When La2Ni4AgAs3 in P-4m2, tetragonal is calculated with r²SCAN, the calculated density is 8.13 g/cm³.
We ran r²SCAN on CoRh3Sn8 in P422, tetragonal and found that its calculated density is 9.447 g/cm³, its average nearest-neighbor distance is 2.760 Å, its lattice constant a is 6.406 Å, its cell length c is 5.643 Å and its average distance from the Rh site to its 10 nearest neighbors is 2.798 Å.
When KLa2Te3 in P-3m1 is calculated with r²SCAN, the calculated density is 5.18 g/cm³, the formation energy ΔE_cp relative to the most competing phases is 9 meV atom⁻¹, the atomization energy per atom is 4.37 eV atom⁻¹ and the DOS(E_F) is 0.35 per eV per atom.
When CuMg2Se6 in Pbca, orthorhombic is calculated with r²SCAN+rVV10, the calculated density is 5.10 g/cm³, the formation energy ΔE_cp relative to the most competing phases is 33 meV atom⁻¹, the atomization energy per atom is 3.35 eV atom⁻¹ and the DOS(E_F) is 0.35 per eV per atom.
We ran r²SCAN+U on MnAlZrO5 in P-1, triclinic and found that its calculated density is 4.65 g/cm³ and its formation energy ΔE_cp relative to the most competing phases is 36 meV atom⁻¹.
We ran r²SCAN on B10Mo31W59 metallic glass (remark: a learned potential made the glass; some cells are partly ordered) and found that its mass density (ρ) is 15.1 g/cm³.
We ran r²SCAN+rVV10 on a-As27Ge28Se25Te20 (remark: a learned potential made the glass) and found that its mass density (ρ) is 4.905 g/cm³, its Young modulus is 24.644 GPa, its CN_avg is 2.813, its average bond distance is 2.507 Å and its formation energy is -0.021 eV atom⁻¹.
When Tb2Ni2O7 in Fd-3m, cubic is calculated with r²SCAN, the calculated density is 7.62 g/cm³ and the formation energy ΔE_cp relative to the most competing phases is 40 meV atom⁻¹.
When LaMn4Ge6 in Cm is calculated with r²SCAN, the calculated density is 6.56 g/cm³.
When cubic perovskite CsCaF3 in Pm-3m is calculated with r²SCAN+rVV10, the calculated density is 4.22 g/cm³, the formation energy ΔE_cp relative to the most competing phases is -12 meV atom⁻¹ and the atomization energy per atom is 4.92 eV atom⁻¹.
When In4Te2S in R-3m, rhombohedral is calculated with r²SCAN+rVV10, the calculated density is 6.41 g/cm³, the formation energy ΔE_cp relative to the most competing phases is 76 meV atom⁻¹, the atomization energy per atom is 3.04 eV atom⁻¹ and the DOS(E_F) is 0.48 per eV per atom.
We ran HSE06+D3 on C2H6IAs in Pbca, orthorhombic and found that its calculated density is 2.628 g/cm³, its average nearest-neighbor distance is 1.327 Å, its lattice constant a is 6.673 Å, its length of lattice vector b is 11.17 Å, its cell length c is 15.73 Å and its average distance from the As site to its 2 nearest neighbors is 1.957 Å.
We ran r²SCAN on Hf2Se3 in Fddd, orthorhombic and found that its calculated density is 8.78 g/cm³, its formation energy ΔE_cp relative to the most competing phases is 40 meV atom⁻¹, its atomization energy per atom is 5.49 eV atom⁻¹ and its DOS(E_F) is 0.40 per eV per atom.
We ran r²SCAN on L12 CoNi3 in Pm-3m, cubic and found that its calculated density is 9.160 g/cm³, its average nearest-neighbor distance is 2.470 Å, its lattice constant a is 3.493 Å and its average distance from the Ni site to its 12 nearest neighbors is 2.470 Å.
We ran r²SCAN+U+rVV10 on CuGeO3 in I4_1/amd, tetragonal and found that its calculated density is 5.45 g/cm³. In the lab, CuGeO3 (Pmma) shows a density of 5.11 g/cm³.
When LaAlTeO6 in P-31c, trigonal is calculated with r²SCAN, the calculated density is 5.54 g/cm³, the formation energy ΔE_cp relative to the most competing phases is -25 meV atom⁻¹ and the atomization energy per atom is 5.57 eV atom⁻¹.
We ran r²SCAN on Ge2Si in P-3m1, trigonal and found that its calculated density is 4.39 g/cm³, its formation energy ΔE_cp relative to the most competing phases is 12 meV atom⁻¹ and its atomization energy per atom is 4.13 eV atom⁻¹.
We ran r²SCAN+rVV10 on a-AlLaOxNy (Al:La = 77:23, O:N = 76:24) (remark: a learned potential made the glass) and found that its mass density (ρ) is 4.06 g/cm³.
When CdBiSb in P1 is calculated with r²SCAN+rVV10, the calculated density is 8.46 g/cm³, the formation energy ΔE_cp relative to the most competing phases is 116 meV atom⁻¹, the atomization energy per atom is 2.14 eV atom⁻¹ and the DOS(E_F) is 0.38 per eV per atom.
We ran r²SCAN on Ta13W3 in Amm2 and found that its calculated density is 17.17 g/cm³, its formation energy ΔE_cp relative to the most competing phases is 22 meV atom⁻¹, its atomization energy per atom is 7.94 eV atom⁻¹ and its DOS(E_F) is 1.05 per eV per atom.
When Ca3Bi2O in Cmcm, orthorhombic is calculated with r²SCAN, the calculated density is 5.74 g/cm³, the formation energy ΔE_cp relative to the most competing phases is 33 meV atom⁻¹, the atomization energy per atom is 3.95 eV atom⁻¹ and the DOS(E_F) is 0.13 per eV per atom.
We ran r²SCAN on CaMoF6 in Fm-3m, cubic and found that its calculated density is 2.782 g/cm³, its average nearest-neighbor distance is 1.997 Å, its lattice constant a is 8.420 Å and its average distance from the Mo site to its 6 nearest neighbors is 1.961 Å.
We ran r²SCAN on CaIrO3F in Pn-3, cubic and found that its calculated density is 7.03 g/cm³, its formation energy ΔE_cp relative to the most competing phases is 56 meV atom⁻¹, its atomization energy per atom is 5.17 eV atom⁻¹ and its DOS(E_F) is 0.19 per eV per atom.
When Ag2MgF4 in Cmmm, orthorhombic is calculated with r²SCAN (remark: elastically unstable), the calculated density is 5.75 g/cm³.
When K2Ag2In in Immm, orthorhombic is calculated with r²SCAN, the calculated density is 4.36 g/cm³, the formation energy ΔE_cp relative to the most competing phases is 53 meV atom⁻¹, the atomization energy per atom is 2.01 eV atom⁻¹ and the DOS(E_F) is 0.48 per eV per atom.
We ran r²SCAN+rVV10 on ScP2Se6 in R3, rhombohedral and found that its calculated density is 4.14 g/cm³.
We ran r²SCAN+rVV10 on ordered Ta0.25Nb0.75PtIn0.75Ga0.25 in P-42m, tetragonal and found that its calculated density is 11.73 g/cm³ and its atomization energy per atom is 5.90 eV atom⁻¹.
When Ga2AlB2As5 in Cm, monoclinic is calculated with r²SCAN, the calculated density is 4.958 g/cm³ and the average nearest-neighbor distance is 2.214 Å.
We ran a learned potential on a-SiSrOxNy (Si:Sr = 69:31, O:N = 69:31) and found that its mass density (ρ) is 3.282 g/cm³, its number density is 70.502 atoms/nm³ and its mean cation coordination number is 4.921.
When SnIrS4 in C2/m is calculated with r²SCAN+rVV10, the calculated density is 5.31 g/cm³, the formation energy ΔE_cp relative to the most competing phases is 43 meV atom⁻¹ and the atomization energy per atom is 4.38 eV atom⁻¹.
When HgIn2O4 in Fd-3m, cubic is calculated with r²SCAN, the calculated density is 8.22 g/cm³, the formation energy ΔE_cp relative to the most competing phases is 23 meV atom⁻¹ and the atomization energy per atom is 3.79 eV atom⁻¹.
When Zr3Te2Se in R32, rhombohedral is calculated with r²SCAN, the calculated density is 7.335 g/cm³, the average nearest-neighbor distance is 2.854 Å, the lattice constant a is 6.473 Å, the cell length c is 11.38 Å, the average distance from Te to its 6 nearest neighbors is 2.890 Å and the average distance from Se to its 6 nearest neighbors is 2.843 Å.